Compound  Space group  Method  Result
YInSe3  R3m  optB86b-vdW  sliding barrier ΔE_slide 2.95 meV/Å^2
Nb2AgS4  P3m1  r²SCAN+rVV10  sliding barrier ΔE_slide 2.86 meV/Å^2; interlayer sliding barrier (at the harder gap if there are two) 2.86 meV/Å^2
Ta2HgS4  R32  r²SCAN+rVV10  sliding barrier ΔE_slide 0.27 meV/Å^2; interlayer sliding barrier (at the harder gap if there are two) 0.27 meV/Å^2
CrNiTe4  C2/m  r²SCAN+rVV10  sliding barrier ΔE_slide 4.05 meV/Å^2; interlayer sliding barrier (at the harder gap if there are two) 4.05 meV/Å^2
PuPS4  P-1  r²SCAN+rVV10  sliding barrier ΔE_slide 5.69 meV/Å^2; interlayer sliding barrier (at the harder gap if there are two) 5.69 meV/Å^2
NiV2F12  R-3  r²SCAN+U+rVV10  sliding barrier ΔE_slide 1.47 meV/Å^2
zinc phosphorus trisulfide  C2/m  r²SCAN+rVV10  sliding barrier ΔE_slide 1.16 meV/Å^2
InGeTe3  P-31m  r²SCAN+rVV10  sliding barrier ΔE_slide 1.84 meV/Å^2; interlayer sliding barrier (at the harder gap if there are two) 1.84 meV/Å^2
CrCuAs2S6  C2  r²SCAN+rVV10  sliding barrier ΔE_slide 1.69 meV/Å^2; interlayer sliding barrier (at the harder gap if there are two) 1.69 meV/Å^2
In2Ge2S5  P-3m1  r²SCAN+rVV10  sliding barrier ΔE_slide 1.86 meV/Å^2
germanium disulfide  P-4c2  r²SCAN+D4  sliding barrier ΔE_slide 0.43 meV/Å^2; interlayer sliding barrier (at the harder gap if there are two) 0.43 meV/Å^2